DFT results

BaLaCd$_2$Zn$_2$ in P-3m1, using the BaLaAu$_2$Zn$_2$ cell parameters; DFT (r2SCAN); c-axis resistivity scaling figure of merit (ρ$_{0λ}$): 25.37 10⁻¹⁶ Ω m²
LaIr$_3$Rh$_2$ in P6/mmm; DFT (r2SCAN); c-axis resistivity scaling figure of merit (ρ$_{0λ}$): 6.499 10⁻¹⁶ Ω m²